PBEsol gives LiNb3O8 (lithium triniobate) (C2/c) a conventional cell volume (Z = 4) of 547.5 Å³.

r2SCAN predicts that NbAg3 (P4/nmm) has a cell volume V of 139.4 Å³, a number of atoms in the cell of 8 and a volume per atom of 17.42 Å³.